Computed values

## C2H3ClCu2N4S (C2/c, No. 15)
HSE06 results
calculated direct band gap: 3.88 eV
calculated band gap with SOC: 3.80 eV

## CaAgCrF6 (P-31c, No. 163)
HSE06 results
calculated direct band gap: 5.07 eV